AlCrO2(OH)2 in Pm, temperature: 300, grain: 20 by Boltzmann equation in r²SCAN+U → mean width of the phonons, as a share of their frequency, at 300 K by the Boltzmann equation in r2SCAN+U 0.57 %, share of the lattice thermal conductivity that is tunnelling between modes at 300 K by the Boltzmann equation in r2SCAN+U 0.61 %